Computed values

Zr2N2Se (P63/mmc) by r2SCAN => net magnetic moment 0.0 μB per atom
Rb3Li2Zn2Te7 (C2/m, no. 12) by r2SCAN+rVV10 => net magnetic moment 0.0 μB per atom
ZnRhF5 (C2/c, no. 15) by r2SCAN => net magnetic moment 0.0 μB per atom
K2Ti2O5 (C2/m) by r2SCAN+rVV10 => net magnetic moment 0.0 μB per atom